Calculated properties

Cl18 K2 Zr7 (space group P-1, No. 2) by r²SCAN+rVV10 -> energy above hull 34 meV/atom, cohesive energy 4.59 eV/atom, density 3.40 g/cm³
Al2 Sr1 Te4 (space group Cccm, No. 66) by r²SCAN+rVV10 -> energy above hull 0.0 meV/atom, cohesive energy 3.78 eV/atom, density 4.66 g/cm³, formation energy with spin-orbit coupling -0.988 eV/atom